DFT results

| Formula | Symmetry | Case | Theory | Remark | Result |
|---|---|---|---|---|---|
| Nb(110) bonded to corundum-type Al$_2$O$_3$(01−12) | - | - | r²SCAN+rVV10 | - | spacing 2.05 Å |
| Cs$_2$GeO$_2$S | C2/m, no. 12 | - | r²SCAN+rVV10 | - | quadrupole coupling size (S) 26.0 MHz; highest NQR line (S) 13.1 MHz |
| ScZrNiCu | Amm2 | - | r2SCAN | elastically unstable | elastic constant (C11) 170 GPa; elastic constant (C12) 102 GPa; elastic constant (C13) 101 GPa; elastic constant (C22) 148 GPa; elastic constant (C23) 77.1 GPa; elastic constant (C33) 179 GPa |
| gallium aluminum telluride GaAlTe$_3$ | Cc, no. 9 | - | r²SCAN+rVV10 and r²SCAN | signs depend on the cell's orientation | piezoelectric strain coefficient (d11) 2.4 pC/N; piezoelectric strain coefficient (d12) -2.4 pC/N; piezoelectric strain coefficient (d13) 0.2 pC/N; piezoelectric strain coefficient (d15) 1.4 pC/N; piezoelectric strain coefficient (d24) -5.7 pC/N; piezoelectric strain coefficient (d26) -3.3 pC/N |
| Sr3CuO2(O2)2 | P21/c | - | r²SCAN+U+rVV10 | - | density 4.82 g/cm³ |
| SbAs$_2$Se$_6$ | C2/c, no. 15 | - | r²SCAN+rVV10 | - | elastic constant (C46) 8.3 GPa |
| AgZnF5 | P-1 | - | r²SCAN shifted to the HSE06 gap | - | calculated onset above band gap 0.13 eV; onset of direct absorption at 10 per μm 2.83 eV; direct absorption at 589 nm 0.00 per μm; efficiency of an ideal solar cell 0.5 μm thick by direct absorption 16.4 % |
| calcium nickel germanide CaNi$_2$Ge$_2$ | I4/mmm, no. 139 | neutral calcium vacancy (V$_{Ca}$), μ_Ca at the Ca-rich limit | r2SCAN | - | formation energy 3.5 eV |
| Pb2UTeO8 | P21/c | - | r2SCAN | - | energy above hull 0.0 meV/atom; cohesive energy 4.98 eV/atom; density 8.41 g/cm³; formation energy with spin-orbit coupling -1.923 eV/atom |
| NbCoAl intermetallic | Pnma, no. 62 | (010) surface, 5.8 Å thick layer | HSEsol | doubtful: it includes the strain energy of another functional's geometry | surface energy 2.5 J/m2 |
| La$_2$MgIn intermetallic | Fm-3m, no. 225 | - | r2SCAN | - | density 5.57 g/cm³; energy above competing phases 10 meV/atom; cohesive energy 3.41 eV/atom; states at Fermi level 0.85 per eV per atom |
| NbNi$_2$Pd$_3$ intermetallic | Cmmm, no. 65 | - | r2SCAN | - | states at the Fermi level 0.73 per eV per atom |
| yttrium hafnium oxide Y$_2$HfO$_5$ | Pnma, no. 62 | - | HSE06 | - | electronic permittivity 3.79; refractive index 1.95; birefringence 0.035; reflectance below the gap 0.103; electronic polarisability 12.6 Å³ per formula unit |
| Mg$_2$Pd$_2$InGa intermetallic | Pmc2$_1$, no. 26 | - | r2SCAN | - | quadrupole coupling size (Ga) 19.2 MHz; highest NQR line (Ga) 10.8 MHz |
| YScPd$_2$Al$_4$ intermetallic | Amm2, no. 38 | - | r2SCAN | - | reflectance (450 nm) 49 %; reflectance (550 nm) 55 %; reflectance (633 nm) 56 %; reflectance (650 nm) 57 % |
| InGa2Te3 | C2/m | N on Te's site, site 4i at 0.15 0 0.05, in the growth that favours it most | r²SCAN+rVV10 with HSE06 band edges | - | formation energy with Fermi level in mid gap 2.10 eV |
| C$_3$H$_3$LiMnO$_6$ | P2$_1$3, no. 198 | - | r²SCAN+U+rVV10 | - | bulk modulus 18 GPa |
| barium calcium silver phosphide BaCaAg$_2$P$_2$ | P-3m1, no. 164 | - | r2SCAN | - | isochoric specific heat at 298 K 0.313 J/(g K) |
| YScO$_4$ | Cm, no. 8 | - | r2SCAN | - | volume 12 Å³/atom |
| scandium titanium oxide Sc$_2$TiO$_5$ | Cmcm, no. 63 | at 300 kelvin | r2SCAN | - | lattice thermal conductivity (a) 9.3 W/(m K); lattice thermal conductivity (b) 8.1 W/(m K); lattice thermal conductivity (c) 9.6 W/(m K) |
| SrBi$_2$O$_4$(100) on KDyS$_2$(10-14) | - | - | r²SCAN+rVV10 | - | work of separation 0.39 J/m²; shortest distance across 2.29 Å; interface dipole -0.65 eV |
| AgInSe$_2$(101) on AlN(11-20) | - | - | r²SCAN+rVV10 | - | work of separation 0.745 J/m²; shortest distance across 2.18 Å; interface dipole 0.228 eV |
| Si(111) on Ta$_3$N$_5$(001) | - | - | r²SCAN+rVV10 | - | shortest distance across 1.81 Å |
| Au4GaSn5 | Immm | - | r2SCAN | - | reflectance (450 nm) 68 %; reflectance (550 nm) 72 %; reflectance (633 nm) 76 %; reflectance (650 nm) 77 % |